Task: estimate the HSE result for Li3P11 (space group Cm, no. 8).
Answer: calculated E_gap 1.78 eV

Task: estimate the GGA-PBEsol result for SnZn2SeS3 (space group Cm, no. 8).
Answer: lowest optical phonon frequency at Γ (imaginary shown as negative) 83.36 cm⁻¹, one-third of the trace of the high-frequency dielectric tensor 7.138 and polarization-averaged long-wavelength refractive index 2.672

Task: estimate the r2SCAN+rVV10 result for C26H38N6Ni (space group C2/m).
Answer: electron effective mass along a direction 2° from [001] 5.4 m_e, me*[010] 32 m_e and effective mass of electrons at an angle of 2° to the normal of the (100) plane 41 m_e

Q: What does r²SCAN give for SnAu5Ge (space group P4/mmm, no. 123)?
A: The Ge 4s electron count per atom (filled states) is 1.7, the Ge 4s-band center vs. EF (occupied states) is -8.86 eV, the Ge 4p electron count per atom (filled states) is 3.0 and the Ge 4p-band center vs. EF (occupied states) is -4.41 eV.

Q: What does r²SCAN give for Tl6TeO6 (space group R-3, no. 148) (300 K)?
A: The phononic part of the thermal conductivity for heat flow along the crystallographic a axis is 0.59 W/m-K, the lattice thermal conductivity along [010] is 0.59 W/m-K and the lattice thermal conductivity κl in the c direction is 0.56 W/m-K.

Q: What does r2SCAN+rVV10 with HSE06 band edges give for the orthorhombic Si2CN4(100)/scheelite-type ZrGeO4(001) heterojunction?
A: The band offset VBM(Si2CN4) − VBM(ZrGeO4) is 1.89 eV and the band offset CBM(Si2CN4) − CBM(ZrGeO4) is 1.84 eV.

Task: estimate the r2SCAN+rVV10 with HSE06 band edges result for the rhombohedral ZnPtF6(11-20)/TiO2(100) [P4_2/mnm] heterojunction.
Answer: band offset VBM(ZnPtF6) − VBM(TiO2) -1.28 eV and band offset CBM(ZnPtF6) − CBM(TiO2) -0.385 eV

Q: What does r2SCAN+rVV10 give for PuH2I3 (space group P-1)?
A: The effective mass of electrons is 8.20 m_e.

Q: What does r2SCAN+rVV10 give for the (100) surface plane of GaYSr2Te5 (space group Cmc2_1, no. 36) (outermost layer a half-occupied layer of GaYSr2Te5, subsurface GaYSr2Te5)?
A: The surface energy γ is 0.72 J m⁻².

Task: estimate the HSE06 with spin–orbit coupling result for electrons in ZnGa2TeSe3 (space group P1).
Answer: thermopower S with 1e+18 carriers/cm³ at 900 K -491 μV K⁻¹, thermopower S with 1e+19 carriers/cm³ at 900 K -302 μV K⁻¹ and thermopower S with 1e+20 carriers/cm³ at 900 K -153 μV K⁻¹

Q: What does HSE give for ScF3 (space group R-3c)?
A: The calculated smallest valence-to-conduction band separation at the same k-point is 8.88 eV and the calculated E_gap with SO coupling is 8.86 eV.

Q: What does r2SCAN shifted to the HSE06 gap give for LiCaNpO5 (space group C2/c)?
A: The n(589 nm) at 58° from c is 2.07, the nb(589 nm) is 2.08 and the refractive index at 589 nm for light polarized at 32° to a is 2.12.

Q: What does r²SCAN give for Zn6Au5 (space group Immm, no. 71)?
A: The Au 5d electron count per atom (filled states) is 9.8, the Au 5d-band center vs. EF (occupied states) is -5.14 eV, the Zn 3d electron count per atom (filled states) is 10 and the Zn 3d-band center vs. EF (occupied states) is -7.75 eV.

Task: estimate the PET-OMat-S (machine-learned potential) result for Si5GeSn4 (space group I-4m2) (at 2 GPa).
Answer: volume per atom 25.8 Å³ per atom

Task: estimate the r2SCAN+rVV10 result for tetragonal Ta2Se(001) grown on fcc Cu(100).
Answer: W_sep 1.03 J m⁻², shortest nearest-neighbour distance across the interface 2.44 Å and contact potential difference Φ(Ta2Se) − Φ(Cu) -0.780 eV

Q: What does r²SCAN give for Ti5CO2N2 (space group R-3m, no. 166)?
A: The DOS at the Fermi level is 0.51 per eV per atom.

Q: What does r2SCAN+U give for NiF3 (nickel trifluoride) (space group C2, no. 5)?
A: The valence band effective density of states Nv at 300 K is 8.7e+19 per cm³, the E(VB) − E(VB−1) in the spin channel of the valence-band maximum is 0.42 eV and the splitting between the highest spin-up and highest spin-down valence states is 0.57 eV.

Task: estimate the r²SCAN result for TiFeRhAl (space group P4/nmm).
Answer: mass density 7.51 g/cc, formation energy ΔEcp relative to the most competing phases -50 meV per atom, cohesive energy (E_coh) 5.36 eV/atom and DOS at EF 0.02 per eV per atom

Q: What does DFT-LDA give for CdBe2S2Se (space group Cmc2_1, no. 36)?
A: The calculated direct band gap is 2.473 eV.

Q: What does r²SCAN give for In2Y4CN (space group P-3m1, no. 164)?
A: The imaginary part of the interband dielectric function at 3 eV is 5.5 and the imaginary part of the interband dielectric function at 5 eV is 7.7.

Q: What does r²SCAN give for Au2Sb (space group C2/m, no. 12)?
A: The unscreened Drude plasma energy is 5.59 eV, the minimum Drude plasma frequency over polarization directions is 4.71 eV, the lowest plasmon frequency is 10.49 eV, the localised surface plasmon Q factor (−ε1/ε2) for 633 nm light is 0.61, the fraction of incident sunlight absorbed by an opaque specimen is 29 % and the visible light transmittance of a 10 nm film is 20 %.

Task: estimate the r²SCAN result for PdSmSi (space group Pnma, no. 62).
Answer: reflectance at 450 nm 39 %, reflectance at 550 nm 43 %, reflectance at 633 nm 45 % and reflectance at 650 nm 46 %

Q: What does r²SCAN give for Mg3Cr (space group I4/mmm, no. 139)?
A: The total magnetic moment per atom is 1.07 μ_B/atom.

Task: estimate the HSE result for HfNb2WC4 (space group Cm).
Answer: volume per atom 11.1 Å³ per atom

Q: What does r2SCAN+rVV10 give for L12 SnPt3?
A: The total magnetic moment per atom is 0.00 μ_B/atom.

Task: estimate the r²SCAN result for CuTlK2F6 (space group Fm-3m, no. 225).
Answer: total magnetic moment per atom 0.00 μ_B/atom

Q: What does HSE give for the O_F–H_i complex in cubic calcium fluoride?
A: The Eb for neutral defects (isolated defects minus complex) is 5.11 eV.

Task: estimate the r²SCAN result for La3Rh2PtIn3 (space group P-62m).
Answer: compression modulus 92 GPa

Task: estimate the DD-r2SCANH with spin-orbit coupling result for Sr6ScAlB6O18 (space group R-3, no. 148).
Answer: calculated E_gap 8.86 eV

Q: What does r²SCAN give for TaAlCa2O6 (space group C2/m, no. 12)?
A: The Bader volume averaged over Ca sites is 11.4 Å3, the Bader volume averaged over Al sites is 3.1 Å3, the Bader volume averaged over Ta sites is 8.7 Å3 and the Bader volume averaged over O sites is 12.7 Å3.

Q: What does r2SCAN with spin–orbit coupling give for C10H6CoN6NaO8 (space group P-1, no. 2)?
A: The valence-band spin splitting Δv is 0.00 meV, the k-linear spin-splitting coefficient of the valence band is 0.00 eV Å, the conduction-band spin splitting is 0.00 meV and the spin-splitting parameter α of the conduction band is 0.00 eV Å.

Task: estimate the r²SCAN result for defect chalcopyrite cadmium gallium telluride (space group I-4, no. 82).
Answer: total magnetic moment per atom 0.00 μ_B/atom